First-principles data

tetragonal PtAuAgZn [P4mm], substitutional Mn on the Pt site, sublattice concentration 1/8 | r2SCAN+rVV10 | substitutional energy 0.23 eV
orthorhombic Ti3Nb3Al10 [Cmmm], substitutional Ta on the Nb site (next to 12 Al), sublattice concentration 1/6 | PET-OMAD-S (machine-learned potential) | substitutional energy 0.44 eV